Calculated properties

1. Ti$_3$BeB$_5$ [Imma]: DFT (r2SCAN) total magnetic moment 0.00 μB/formula unit
2. YMg$_3$(AsO$_4$)(SO$_4$)$_3$ [P-4m2]: DFT (r2SCAN) total magnetic moment 0.00 μB/formula unit
3. perovskite-type Mn4C [Pm-3m]: DFT (r2SCAN) total magnetic moment 14.09 μB/formula unit
4. Al$_3$AsS$_3$ [Cm]: r2SCAN+rVV10 total magnetic moment 0.00 μB/formula unit
5. Mn$_4$GaGe$_3$ [R3]: DFT (r2SCAN) total magnetic moment 0.00 μB/formula unit
6. Hf$_4$NiN$_2$ [Cmcm]: DFT (r2SCAN) total magnetic moment 0.00 μB/formula unit
7. CoMnSbO6 [P42nm]: PBE+U (remark: another spin order may be lower) total magnetic moment 7.00 μB/formula unit
8. Na$_2$AlBS$_4$ [I-4]: r2SCAN+rVV10 total magnetic moment 0.00 μB/formula unit